PbO (P213) / r2SCAN+rVV10 / computed VBM–CBM gap: 2.57 eV [measured: PbO (α-PbO litharge, tetragonal, P4/nmm): band gap 1.92 eV]